Computed values

Q: What does HSE06 give for Y(SH)3 [P63/m]?
A: The calculated band gap is 3.2 eV.